{"formula": "BaZn3Sn4O12", "sg": "Im-3", "case": "v_{Zn}", "xc": "r2SCAN with HSE06 band edges", "(2-/-) thermodynamic transition level above the valence band edge [eV]": 1.27, "(2-/-) thermodynamic transition level below the conduction band edge [eV]": 1.68}
{"formula": "BiAs3O6", "sg": "P-1", "xc": "DFT (r2SCAN)", "density [g/cm³]": 5.44, "decomposition energy ΔEd (compound minus competing phases) [meV/atom]": 9, "cohesive energy of the solid [eV per atom]": 4.09}
{"formula": "WV2Si6", "sg": "C222", "xc": "DFT (r2SCAN)", "E_form [eV per atom]": -0.39}
{"formula": "Li4FeSbPo2O12", "sg": "P1", "xc": "DFT (r2SCAN)", "computed band gap [eV]": 0.62}